First-principles data

Gd2Ag2Pb [P4/mbm] by PBE+U (remark: another spin order may be lower) → total spin moment per formula unit 14.74 μB
RbPd$_{2}$As$_{2}$ [Cmcm] by r²SCAN+rVV10 → total spin moment 0.00 μB per formula unit
CoNi$_{5}$In$_{2}$ [I4/mmm] by PBEsol+SOC (remark: another spin order may be lower) → magnetic moment 2.59 μB/formula unit
Hg$_{2}$SeS [P$\bar{4}$m2] by r²SCAN+rVV10 → net magnetic moment 0.00 μB per formula unit